DFT results

Ti5Si2Te (space group I4/mcm, No. 140) by r2SCAN → Fermi-level density of states 0.68 per eV per atom
ThPa2O6 (space group P-3m1, No. 164) by r2SCAN → Fermi-level density of states 0.26 per eV per atom
La12Ni6Ge (space group Im-3, No. 204) by r2SCAN → Fermi-level density of states 1.06 per eV per atom
IrIn2 (space group Fddd, No. 70) by r2SCAN → Fermi-level density of states 0.49 per eV per atom
HoAu4 (space group I4/m) by r2SCAN → Fermi-level density of states 0.29 per eV per atom
YMn9Fe3 (space group C2/m, No. 12) by r2SCAN → Fermi-level density of states 0.63 per eV per atom
BaLaCu2Sb2 (space group P-3m1, No. 164) by r²SCAN+rVV10 → Fermi-level density of states 0.50 per eV per atom
AgIrO3 (space group P-1) by r2SCAN → Fermi-level density of states 0.25 per eV per atom
Ir5In2B4 (space group Cm, No. 8) by r2SCAN → Fermi-level density of states 0.27 per eV per atom
Pt2AuIn (space group Pmmm, No. 47) by r2SCAN → Fermi-level density of states 0.24 per eV per atom
NiCrTiS4 (space group Imma, No. 74) by r2SCAN → Fermi-level density of states 0.12 per eV per atom
SrCuAuGe2 (space group I-4m2, No. 119) by r2SCAN → Fermi-level density of states 0.29 per eV per atom